First-principles data

Compound	Space group	System	Theory	Remark	Result
TiMnAl	Amm2, no. 38	-	r2SCAN meta-GGA	-	C11 224 GPa; C12 36.2 GPa; C13 33.5 GPa; C22 226 GPa; C23 30.7 GPa; C33 219 GPa
Pm-3m AuZn (110) deposited on P4₂/nmc hafnium oxide (100)	-	-	r²SCAN+rVV10	-	minimum atom–atom distance between film and substrate 2.01 angstrom; interface dipole (ID) 1.42 eV
tin (100) bonded to lead fluoride (111)	-	-	r²SCAN+rVV10	this method failed a lab check: a work of adhesion's change between two substrates	work of separation 0.41 J m-2; adhesion energy Wad (capped at twice the metal's surface energy) 0.41 J m-2; wetting angle 108 degrees
C₈H₆Cl₂HgN₄	P2/c, no. 13	-	r²SCAN+rVV10	-	electron effective mass me* along the b direction 2.0 mₑ; electron mass 5° off the c-axis 5.0 mₑ; effective electron mass at 5° to the a* axis 17 mₑ
W2B	I4/mcm	(103) surface	r2SCAN meta-GGA	-	E_surf 3.45 J m-2
Ba₂LaCu₃O₇	Pmmm, no. 47	-	r2SCAN meta-GGA	-	E_form -2.03 eV per atom
Cs₂SbBr₅	Pnma, no. 62	-	r²SCAN+rVV10	-	volume 38.0 Å³/atom
TlScW₂O₈	C2/c, no. 15	-	r2SCAN meta-GGA	-	W 5d PDOS per atom integrated over occupied states 3.1; DOS-weighted average of E − E_VBM over occupied W 5d states -4.69 eV; O 2p PDOS per atom integrated over occupied states 4.8; DOS-weighted average of E − E_VBM over occupied O 2p states -3.00 eV
BaLa₂ZnS₅	I4/mcm, no. 140	sulfur-site vacancy (V_S), Wyckoff position 4c at (0, 0, 0)	HSE06 hybrid DFT	further charges may be stable	trap level Et − Ev (+/2+) 2.20 eV; trap depth Ec − Et (+/2+) 0.13 eV
MgSc₂SiO₆	R3, no. 146	-	G0W0+BSE	-	binding energy Eb of the lowest-energy direct exciton 0.879 eV; lowest dipole-allowed exciton energy 7.076 eV; n_BSE(589 nm) 1.939
C₈H₁₀Br₂MnN₄O₂	C2/c, no. 15	-	r²SCAN+rVV10	-	mean Bader charge on manganese atoms 1.44 e; mean Bader charge on carbon atoms 0.59 e; mean Bader charge on oxygen atoms -1.21 e; mean Bader charge on nitrogen atoms -1.35 e; mean Bader charge on hydrogen atoms 0.31 e; mean Bader charge on bromine atoms -0.71 e
CuScSn2Se5	Cmc21	-	r²SCAN+rVV10	-	Se 4p PDOS per atom integrated over occupied states 4.6; mean energy of the filled selenium 4p states measured from the Fermi level -2.55 eV
alpha-K₃NiO₂	-	-	r2SCAN meta-GGA	-	Ni local moment 0.81 Bohr magnetons; O local moment 0.09 Bohr magnetons
ordered Sr₀.₅Ca₀.₅SnBr₄	P2/m, no. 10	-	r²SCAN+rVV10	-	absolute value of the nuclear quadrupole coupling constant of calcium 0.573 MHz; highest Ca NQR frequency 0.116 MHz; principal EFG component Vzz at the Sn site -1.56 ×10²¹ V/m²; quadrupole asymmetry parameter for tin 0.46
PbSn₂ZnS₄	P2/m, no. 10	-	PET-OMAD-S (machine-learned potential)	-	bulk modulus B 62 GPa
(001) Ti₆TaCo₅ surface	Immm, no. 71	film 18.9 angstroms in thickness	r2SCAN meta-GGA	doubtful	E_surf 2.26 J m-2
HfO₂-Ta₂O₅-Nb₂O₅-Al₂O₃ glass (molar ratio 72.6:14:8.3:5.1)	-	-	r2SCAN meta-GGA	a learned potential made the glass	zero-frequency dielectric constant 20.943
BaFeSi₄O₁₀	P4/ncc, no. 130	-	r²SCAN+U	-	bulk/shear modulus ratio 3.12; compressional wave velocity 6.16 km/s; shear sound velocity 2.92 km/s; mean sound velocity vm 3.28 km/s; characteristic Debye temperature Θ 402 K; glass limit of κ_lat 1.1 W/m-K
F-43m zinc telluride (110)/P-4m2 InGaAs₂ (100) [zincblende (110)], coincidence cell 3	-	-	r²SCAN+rVV10 with HSE06 band edges	this method missed its lab check	valence-band offset (ZnTe minus InGaAs₂) -0.29 eV; conduction-band offset (ZnTe minus InGaAs₂) 1.18 eV
Ta₂VAlN₂	P4/nmm, no. 129	-	WC	-	electronic DOS in a window of about ±0.4 eV centered on the Fermi energy 0.418 states/eV per atom
In2ScAg2Pd	I4/mmm	-	HSE06 hybrid DFT	doubtful: it includes the strain energy of another functional's geometry	E_form -0.41 eV per atom
Ca₂Al₂O₅	Fmmm, no. 69	mobile electrons	r²SCAN+SOC	-	Seebeck coefficient S at T = 900 K and doping concentration 1e+18 cm⁻³ -544 uV/K; Seebeck coefficient S at T = 900 K and doping concentration 1e+19 cm⁻³ -347 uV/K; Seebeck coefficient S at T = 900 K and doping concentration 1e+20 cm⁻³ -164 uV/K
CsGdMnSe₃	Cmcm, no. 63	-	r2SCAN meta-GGA	-	mean Gd spin moment together with the spin it induces in its surroundings 6.98 Bohr magnetons; mean Mn spin moment together with the spin it induces in its surroundings 4.86 Bohr magnetons
KScF₄	C2/m, no. 12	p-type transport	HSE06+SOC	The holes are so heavy that they may hop rather than move in bands, which the calculation assumes	maximum S²σ/τ at 300 K 7.2 ×10¹⁰ W/(m K² s); maximum S²σ/τ at 600 K 7.0 ×10¹⁰ W/(m K² s); maximum S²σ/τ at 900 K 6.3 ×10¹⁰ W/(m K² s)
Fm-3m potassium chloride (100) deposited on P-3m1 SrMg₂As₂ (10-11)	-	-	r²SCAN+rVV10	-	work of separation 0.413 J m-2; minimum atom–atom distance between film and substrate 2.55 angstrom; interface dipole (ID) -1.09 eV
Cu₂ZnSiSe₂S₂	C2, no. 5	substitutional fluorine on the sulfur site (F_S), in the growth regime where the defect forms most readily	r²SCAN with HSE06 band edges	-	energy of defect formation with the Fermi level at the gap centre 1.83 eV
MgCdZnTeO₆	Pna2₁, no. 33	-	r²SCAN+rVV10	-	E_form -1.74 eV per atom
Sr2GeI6	R-3m	-	optPBE-vdW	-	volume 43.9 Å³/atom
tetradymite-type Bi2Te2Se	R-3m	self-trapped electron	r²SCAN+rVV10	no self-trapped carrier was found	trapping energy E_trap 0.00 eV
MgVCo2	P4/mmm	-	r2SCAN meta-GGA	-	unscreened free-carrier plasma energy ħω_p 3.20 eV; minimum Drude plasma frequency over polarization directions 1.53 eV; lowest bulk plasmon energy 14.96 eV; absorptance averaged over the solar spectrum in the opaque limit 43 %; visible transmittance T_vis at a film thickness of 10 nm 15 %; bandwidth of hyperbolic dispersion 0.00 eV
MgPb₃S₄	P3m1, no. 156	-	DFT (PBEsol)	-	volume 30.3 Å³/atom
tin (100) bonded to scandium disilicate (110)	-	-	r²SCAN+rVV10 with HSE06 band edges	-	electron Schottky barrier 1.82 eV